Simulation summary

* 21R-silicon carbide, holes: r2SCAN with spin–orbit coupling Seebeck coefficient at room temperature and a carrier concentration of 1e+18 cm⁻³ 605 uV/K, Seebeck coefficient at room temperature and a carrier concentration of 1e+19 cm⁻³ 407 uV/K, Seebeck coefficient at room temperature and a carrier concentration of 1e+20 cm⁻³ 214 uV/K, Seebeck coefficient at room temperature and a carrier concentration of 1e+21 cm⁻³ 63 uV/K